First-principles data

When triclinic TlAg2UCl8 [P-1, triclinic] is calculated with r2SCAN+U, the hole mass (at 22° from b) is 1.5 m_e, the hole mass (at 17° from a) is 6.5 m_e and the hole mass (at 11° from the normal to the ab plane) is 22 m_e.